Computed values

* ZrNb3O6 (R-3, #148): HSE06+SOC Seebeck coefficient S (undoped, DOS scattering, 900 K) 623 μV/K
* antimonene/HfS2 vdW heterojunction: r²SCAN+rVV10 with HSE06 band edges (remark: unreliable, as it has next to no gap; this method failed a lab check: barrier for holes) Ev(HfS2) - Ev(antimonene) -1.822 eV
* Sc5Hf4N6 (R-3m, #166): r²SCAN cell volume per atom 14 Å^3/atom
* ScHf3Zr3N8 (R-3m, #166): r²SCAN lightness (L*) 46, CIELAB red-green coordinate a* 19, b* -4, C* value in CIELAB color space 19